Simulation summary

calcium silver phosphide (CaAg4P2) (Cmmm)
functional: r2SCAN
K_0: 86 GPa

Ir2Zn5 (C2/c)
functional: r2SCAN
K_0: 126 GPa

Cu2K2GeBr6 (C2/m)
functional: r²SCAN+rVV10
m_h* at 11° from [10−1]: 1.4 mₑ
hole effective mass along b: 1.8 mₑ
m_h* at 23° from [101]: 3.6 mₑ

Sr2Te3O8 (C2/c), CB electrons
functional: r²SCAN with spin–orbit coupling
maximum power factor divided by relaxation time at 300 K: 12 ×10¹⁰ W/(m K² s)

Ni3AsS (Pmc21)
functional: r2SCAN
reflectivity (450 nm): 47 %
reflectivity (550 nm): 57 %
reflectivity (633 nm): 57 %
reflectivity (650 nm): 58 %

intermetallic DyCoSn (Pnma)
functional: r2SCAN
K_0: 78 GPa

magnesium formate dihydrate (C2H6MgO6) (Pbca)
functional: r²SCAN+rVV10
Bader volume averaged over Mg sites: 4.6 Å3
Bader volume averaged over H sites: 2.9 Å3
Bader volume averaged over C sites: 5.9 Å3
Bader volume averaged over O sites: 16.0 Å3

intermetallic TiFePtZn (F-43m)
functional: r2SCAN
energy above the convex hull: 101 meV per atom
cohesive energy E_c: 4.61 eV/atom
crystal density: 10.81 g/cm³
ΔH_f (incl. SOC): -0.484 eV/atom

scandium zirconium nitride (Sc5ZrN6) (C2/m)
functional: r2SCAN
enthalpy of formation: -2.18 eV/atom

barium strontium vanadium fluoride (BaSr2VF8) (P2/m)
functional: r²SCAN+U
CBM effective mass: 0.63 mₑ

LaCaNS (R3m), positive charge carriers (holes)
functional: HSE06 with spin–orbit coupling
thermoelectric power (TEP) at 600 K with doping of 1e+18 per cubic centimetre: 827 uV/K
thermoelectric power (TEP) at 600 K with doping of 1e+19 per cubic centimetre: 628 uV/K
thermoelectric power (TEP) at 600 K with doping of 1e+20 per cubic centimetre: 430 uV/K
thermoelectric power (TEP) at 600 K with doping of 1e+21 per cubic centimetre: 237 uV/K

intermetallic La4Co2Rh (I-42d)
functional: r2SCAN
EFG V_zz (La): -5.04 ×10²¹ V/m²
η_Q(La): 0.13
modulus of the lanthanum nuclear quadrupole coupling e²Qq/h: 25.1 MHz
frequency of the uppermost La NQR line: 5.37 MHz
EFG V_zz (Co): -7.12 ×10²¹ V/m²
η_Q(Co): 0.31